Computed values

With r²SCAN, we obtain for SnInCuPtIrHf3Sb (P3m1, no. 156) a shear modulus of 73 GPa and a Young's modulus of 187 GPa.

With r²SCAN, we obtain for Ni2TmB2C (I4/mmm, no. 139) a shear modulus of 83.5 GPa, a Young's modulus of 220 GPa, a Poisson ratio of 0.32, a density of 8.44 g/cm³, a hydrostatic bulk modulus of 202 GPa and a universal anisotropy index of 0.58.

With r²SCAN, we obtain for ScPdCuIn (F-43m) a shear modulus of 41.3 GPa, a Young's modulus of 111 GPa, a Poisson ratio of 0.35, a density of 8.11 g/cm³, a hydrostatic bulk modulus of 119 GPa and a universal anisotropy index of 1.7.

Calculations on Na2SeO3 (P2_1/c, no. 14) with r2SCAN+rVV10 yield a shear modulus of 25 GPa and a Young's modulus of 62 GPa.

With r2SCAN+U, we obtain for TaCu16Y7O32 (C2, no. 5) a shear modulus of 73 GPa and a Young's modulus of 193 GPa.

With r2SCAN+rVV10, we obtain for PbS2 (P-3m1, no. 164) a shear modulus of 15 GPa and a Young's modulus of 40 GPa.

With r2SCAN+U, we obtain for Cu2SrBaO4 (P4_2/nnm, no. 134) a shear modulus of 52 GPa and a Young's modulus of 136 GPa.

Calculations on Zn4Hf3Mg (Pmmm, no. 47) with r²SCAN yield a shear modulus of 43.8 GPa, a Young's modulus of 116 GPa, a Poisson ratio of 0.32, a density of 9.73 g/cm³, a hydrostatic bulk modulus of 107 GPa and a universal anisotropy index of 2.6.